DFT results

FeO2 (P42/mnm) by PBEsol (remark: not the ground state; doubtful) → volume of the conventional unit cell 50.87 Å³, number of formula units Z 2
MgAg3Al2 (P4/mmm) by r2SCAN → volume of the conventional unit cell (6 atoms) 100.3 Å³
CsRbCaI4 (I4mm) by LDA → volume of the conventional unit cell 629.4 Å³, number of formula units Z 2
In2Ga3P3S3 (Pmm2) by r2SCAN → volume of the conventional unit cell (Z = 1) 255.2 Å³, volume per atom 23.20 Å³
LaGa2Sn (P4/mmm) by r2SCAN → volume of the conventional unit cell 95.40 Å³, number of formula units Z 1
Ge6STe5 (C2/m) by PBEsol → volume of the conventional unit cell 586.0 Å³, number of formula units Z 2
Y6Zn4GaSn (C2/m) by PBEsol → volume of the conventional unit cell (24 atoms) 540.3 Å³
Ti9Al3CN2 (P-3m1) by PBEsol → volume of the conventional unit cell 207.3 Å³, number of atoms in the cell 15, volume per atom 13.82 Å³
SrCaS2O8 (R-3) by PBEsol → volume of the conventional unit cell (hexagonal axes) 459.1 Å³, number of formula units Z 3
YScMnNiIr (Cm) by r2SCAN → volume of the conventional unit cell (Z = 2) 182.7 Å³
NaPdGe (P2_13) by r2SCAN → volume of the conventional unit cell 277.3 Å³, number of atoms in the cell 12
LiPb2NiO6 (P1) by r2SCAN+U → volume of the conventional unit cell 115.8 Å³, number of formula units Z 1